Simulation summary

* Co$_3$Fe$_2$Ge (P$\bar{3}$m1, trigonal): r2SCAN meta-GGA wavelength (dip in reflectance) 410 nm, reflectance (dip in reflectance) 51 %
* Au$_2$Pt$_5$La$_5$ (C2/m, monoclinic): r2SCAN meta-GGA wavelength (dip in reflectance) 530 nm, reflectance (dip in reflectance) 41 %
* Ac4IrBr5 (Immm): r2SCAN+rVV10 wavelength (dip in reflectance) 530 nm, reflectance (dip in reflectance) 17 %
* Zr6NiZn2 (P-62m): r2SCAN meta-GGA wavelength (dip in reflectance) 700 nm, reflectance (dip in reflectance) 52 %
* Pt$_3$PdCa$_2$Sb$_4$ (P$\bar{4}$m2, tetragonal): r2SCAN meta-GGA wavelength (dip in reflectance) 490 nm, reflectance (dip in reflectance) 34 %
* Zr6Rh5Cu (Immm): r2SCAN meta-GGA wavelength (dip in reflectance) 470 nm, reflectance (dip in reflectance) 34 %
* Zn$_3$AuNi (P2$_1$/m, monoclinic): r2SCAN meta-GGA wavelength (dip in reflectance) 560 nm, reflectance (dip in reflectance) 57 %
* BiCoHf$_3$ (P2$_1$/m, monoclinic): r2SCAN meta-GGA wavelength (dip in reflectance) 390 nm, reflectance (dip in reflectance) 44 %
* SnNi$_2$LaGe (P4/nmm, tetragonal): r2SCAN meta-GGA wavelength (dip in reflectance) 390 nm, reflectance (dip in reflectance) 35 %
* In$_2$Au$_2$Ac (I4/mmm, tetragonal): r2SCAN meta-GGA wavelength (dip in reflectance) 510 nm, reflectance (dip in reflectance) 49 %
* InAu$_2$Er$_2$ (P4/mbm, tetragonal): r2SCAN meta-GGA wavelength (dip in reflectance) 480 nm, reflectance (dip in reflectance) 45 %
* Zr$_4$N (Pm$\bar{3}$m, cubic): r2SCAN meta-GGA wavelength (dip in reflectance) 470 nm, reflectance (dip in reflectance) 51 %
* Y$_4$CaSe$_5$ (I4/m, tetragonal): r2SCAN meta-GGA wavelength (dip in reflectance) 430 nm, reflectance (dip in reflectance) 6 %
* Ba2Mg4ZnGa3 (P-4m2): r2SCAN meta-GGA wavelength (dip in reflectance) 510 nm, reflectance (dip in reflectance) 43 %
* Ta2CuAu (Pmm2): r2SCAN meta-GGA wavelength (dip in reflectance) 610 nm, reflectance (dip in reflectance) 50 %
* InCoYLa$_2$ (P4/mmm, tetragonal): r2SCAN meta-GGA wavelength (dip in reflectance) 560 nm, reflectance (dip in reflectance) 47 %
* NbRhPdAu (I-4m2): r2SCAN meta-GGA wavelength (dip in reflectance) 530 nm, reflectance (dip in reflectance) 53 %
* Al$_2$LaGe$_2$ (I4/mmm, tetragonal): r2SCAN meta-GGA wavelength (dip in reflectance) 650 nm, reflectance (dip in reflectance) 53 %
* ordered BaIn$_{0.5}$Al$_{0.5}$ (Imm2, orthorhombic): r2SCAN meta-GGA wavelength (dip in reflectance) 480 nm, reflectance (dip in reflectance) 44 %
* Zn$_2$Mg$_4$Y (P4$_2$/mnm, tetragonal): r2SCAN meta-GGA wavelength (dip in reflectance) 430 nm, reflectance (dip in reflectance) 60 %
* La$_3$CSb (Pm$\bar{3}$m, cubic): r2SCAN+rVV10 wavelength (dip in reflectance) 620 nm, reflectance (dip in reflectance) 23 %
* ZnPd$_2$Hf (Fm$\bar{3}$m, cubic): r2SCAN meta-GGA wavelength (dip in reflectance) 520 nm, reflectance (dip in reflectance) 29 %
* MnRh2Zn (Fm-3m): r2SCAN meta-GGA wavelength (dip in reflectance) 400 nm, reflectance (dip in reflectance) 50 %
* RuCaB (P$\bar{6}$m2, hexagonal): r2SCAN meta-GGA wavelength (dip in reflectance) 420 nm, reflectance (dip in reflectance) 43 %